Task: estimate the LDA result for ZnHf2C(10-10) [P6_3/mmc, hexagonal] (14.0 Å thick film).
Answer: computed bandgap 0.0 eV